Simulation summary

CsCl-type HfCo; DFT-r2SCAN; strongest Raman line efficiency: 0 ×10⁻⁹ per cm per sr; total Raman efficiency: 0 ×10⁻⁹ per cm per sr